- (110) GaAs substrate covered with 3 atomic planes of BeTe followed by Ag: GGA-PBEsol log₁₀(midgap DOS) 13.22 per eV and cm², work of separation W$_{sep}$ 1.09 J m-2
- ordered Sn$_{0.25}$Si$_{0.75}$ (P3m1), biaxial ε$_∥$ = -2.4%, (0001) plane: vdW-DF-cx energy relative to the unstrained structure 14.93 meV/atom, mean in-plane normal stress in the tension-positive convention -4.250 GPa
- Hg$_3$Se$_2$Cl$_2$ (P$\bar{4}$m2): r2SCAN+rVV10, averaged at 300 K average hole effective mass 0.90 m_0
- body-centered cubic Nb: GGA-PBE electronic density of states near the Fermi level (within about 0.2 eV) 1.561 states/eV per atom, average Fermi velocity 5.439 10⁵ m/s, G$_H$ 25.96 GPa, isotropic Young's modulus in the Voigt–Reuss–Hill (VRH) scheme 74.17 GPa, elastic constant C$_{11}$ 242.6 GPa, elastic constant C$_{12}$ 138.4 GPa [lab value: shear modulus 38.25 GPa (polycrystal, averaged literature data, extrapolated to 0 K with empirical linear temperature law), Young's modulus 103 GPa (wire), C11 246.5 GPa (bcc, single crystal, 300 K), C12 132 GPa (bcc)]
- Ra$_4$AuHg$_2$Tl (P4/mmm): GGA-PBE cell volume per atom 39.8 A^3/atom
- TiO (Pm-3m): r2SCAN+U net spin moment 0.10 μ_B/atom
- TaSiAs (P4/nmm): GGA-PBE electronic density of states near the Fermi level (within about 0.2 eV) 0.262 states/eV per atom
- CaCuSe2 (P4/mmm): GGA-PBEsol wavenumber of the lowest-lying optical phonon at the Brillouin zone centre (negative if imaginary) -51.45 cm^-1
- Mg$_5$ZnO$_6$ (C2/m): GGA-PBEsol static relative permittivity 11.8
- ordered InSe$_{0.5}$S$_{0.5}$ (P$\bar{6}$m2): DFT-LDA (remark: doubtful: the gap is so narrow that the bands may be inverted) hole conductivity effective mass (directional harmonic mean) 0.079 m_0
- KGdO2 (R-3m): r²SCAN maximum on-site magnetic moment 6.86 Bohr magnetons, magnetisation μ$_{0M}$ 0.00 T, min(E$_{non}$-FM) − E$_{FM}$ -4 meV per magnetic atom
- SrCu2Si (R-3m): r²SCAN theoretical density 5.16 g cm⁻³, crystal binding energy relative to isolated atoms 3.88 eV/atom, total density of states (TDOS) at E$_F$ 0.30 per eV per atom
- La$_6$B$_2$C$_3$Br$_3$ (P2/m): r²SCAN net spin moment 0.00 μ_B/atom
- InAlAsSb (P3m1): GGA-PBEsol a-axis lattice constant 4.322 Å, unit-cell parameter c 7.091 Å, theoretical density 4.899 g cm⁻³, ⟨d$_{NN}$⟩ 2.561 Å
- SrSbTe$_2$ (P4/nmm): a learned potential, which relaxed it where DFT didn't volume V from ML-potential-only geometry optimization 33.76 A^3/atom, MLFF formation energy at the MLFF-optimized geometry -0.920 eV/atom, MLIP hull distance at the MLIP-optimized geometry 144 meV/atom
- Ra2SrF6 (P-62m): HSE06, of the electrons alone, at long wavelengths optical anisotropy Δn 0.002, index of refraction 1.550